First-principles data

crystal & symmetry & theory & remark & result \\
\hline
monoclinic YLaNa$_2$S$_4$ & P2/m & HSE06 & - & unit-cell volume 192.6 Å³; number of formula units Z 1 \\
orthorhombic LiSi$_2$N$_3$ & Cmc2$_1$ & r²SCAN & - & volume of the conventional unit cell (24 atoms) 232.6 Å³; volume per atom 9.690 Å³ \\
tetragonal CuZr$_4$Sc & P4/mmm & r²SCAN & - & cell volume V (Z = 1) 129.5 Å³; volume per atom 21.59 Å³ \\
KAgReBr5Cl & P1 & r²SCAN & - & volume of the conventional unit cell (Z = 1) 290.5 Å³ \\
T2-Al$_2$MgC$_2$ & - & r²SCAN & - & volume of the conventional unit cell 57.00 Å³; number of formula units Z 1; volume per atom 11.40 Å³ \\
orthorhombic ZnBe$_3$Se$_4$ & Amm2 & r²SCAN & - & conventional cell volume (16 atoms) 297.1 Å³ \\
rhombohedral Re$_2$WV$_2$ & R$\bar{3}$m & HSE06 & - & conventional cell volume (hexagonal axes, 15 atoms) 211.6 Å³ \\
tetragonal antimony oxybromide (SbOBr) & P4/nmm & HSE06+D3(BJ) & - & cell volume V 113.2 Å³; number of atoms in the cell 6 \\
tetragonal Cr$_5$B$_3$ & I4/mcm & B3LYP & - & unit cell volume 304.6 Å³; number of formula units Z 4; volume per atom 9.520 Å³ \\
monoclinic CSi$_7$ & Cm & PET-OMAD-S (machine-learned potential) & - & volume of the conventional unit cell 275.4 Å³; number of formula units Z 2 \\
rhombohedral cobalt(II) oxide (CoO) & R3m & MACE-MPA-0 (machine-learned potential) & doubtful & unit cell volume (hexagonal axes, 6 atoms) 73.93 Å³ \\
CsMg2Cd2P3 & R-3m & PBEsol & - & unit cell volume (hexagonal axes, 24 atoms) 593.8 Å³ \\
tetragonal SnAl$_{32}$Ge$_{15}$S$_{16}$ & P$\bar{4}$ & r2SCANh & - & cell volume 1405 Å³; number of formula units Z 1; volume per atom 21.96 Å³ \\
copper (Cu) & - & PBEsol & - & cell volume V 44.86 Å³; number of atoms in the cell 4 \\
tetragonal Pd$_{15}$Sb & P4/mmm & r²SCAN & - & cell volume 243.4 Å³; number of formula units Z 1 \\
orthorhombic Sn$_4$Rh$_4$La$_3$ & Immm & PBEsol & - & unit-cell volume (Z = 2) 507.2 Å³ \\
triclinic Ni$_7$LiO$_8$ & P$\bar{1}$ & r²SCAN & - & unit cell volume (16 atoms) 141.4 Å³; volume per atom 8.840 Å³ \\
trigonal ZnTl$_2$La$_3$ & P$\bar{3}$m1 & PBEsol & - & volume of the conventional unit cell 171.9 Å³; number of formula units Z 1 \\
HfSnS4 & I-4 & PET-OMAD-S (machine-learned potential) & - & volume of the unit cell 335.9 Å³; number of formula units Z 2 \\
orthorhombic silver indium selenide (AgInSe$_2$) & Cmmm & r2SCAN+rVV10 & - & unit cell volume 467.8 Å³; number of atoms in the cell 16 \\
monoclinic ZnAg$_2$GeTe$_2$S$_2$ & C2 & HSE06 & - & volume of the unit cell (16 atoms) 413.8 Å³ \\
tetragonal Cr$_2$PbSrO$_8$ & I$\bar{4}$m2 & HSE06 & - & unit cell volume 376.6 Å³; number of formula units Z 2 \\
kagome-staircase nickel orthovanadate & - & vdW-DF2 & - & unit-cell volume 596.4 Å³; number of formula units Z 4; volume per atom 11.47 Å³ \\
monoclinic Ga$_5$N$_2$PSb$_2$ & Cm & PBE & - & unit cell volume 391.7 Å³; number of formula units Z 2 \\
tetragonal lanthanum niobate (LaNbO$_4$) & I4$_1$/a & MACE-MPA-0 (machine-learned potential) & - & volume of the unit cell 348.6 Å³; number of atoms in the cell 24 \\
tetragonal ZnMgC$_4$N$_4$S$_4$ & I$\bar{4}$ & PBEsol & doubtful: two programs disagree under PBEsol & volume of the unit cell 615.9 Å³; number of formula units Z 2; volume per atom 22.00 Å³ \\
triclinic Mo$_6$ZrO$_{20}$ & P$\bar{1}$ & r²SCAN & - & conventional cell volume 783.0 Å³; number of formula units Z 2 \\
PbGe & R-3m & PBE & - & unit-cell volume (hexagonal axes, 12 atoms) 344.3 Å³ \\
monoclinic ordered Si$_{0.5}$Ge$_{0.5}$ & Cm & PET-OMat-S (machine-learned potential) & - & unit cell volume (20 atoms) 439.2 Å³ \\
LiLaO2 & R-3m & r²SCAN & - & cell volume (hexagonal axes) 214.4 Å³; number of formula units Z 3 \\
cubic neodymium nitride (NdN) & Fm$\bar{3}$m & PBE & - & unit cell volume 132.5 Å³; number of formula units Z 4 \\
B2 rhodium aluminide & Pm$\bar{3}$m & revPBE & - & volume of the conventional unit cell 27.41 Å³; number of formula units Z 1 \\